Computed values

Crystal & Space group & Method & Frohlich mass (hole) [m_e] & Electron effective mass in the Fröhlich model [m_e] \\
\hline
KNdPdO$_{3}$ (potassium neodymium palladium oxide) & C2/m & DFT (r2SCAN) & 5.8 & 1.1 \\